Simulation summary

| crystal | space group | case | functional | change in total supercell magnetisation on introducing a vacancy [μB] |
|---|---|---|---|---|
| hexagonal YNbN$_{2}$ | P6$_{3}$/mmc, no. 194 | neutral N vacancy (V$_{\mathrm{N}}$) | DFT-r2SCAN | 1.01 |
| lanarkite-type lead oxymolybdate | - | neutral O vacancy (V$_{\mathrm{O}}$) | DFT-r2SCAN | 0.00 |
| cubic GaAl$_{3}$As$_{4}$ | P$\bar{4}$3m, no. 215 | neutral Ga vacancy (V$_{\mathrm{Ga}}$) | DFT-r2SCAN | 2.6 |
| tetragonal Sc$_{4}$HfSiO$_{4}$(AsO$_{4}$)$_{4}$ | I4$_{1}$/a, no. 88 | neutral O vacancy (V$_{\mathrm{O}}$) | DFT-r2SCAN | 0.00 |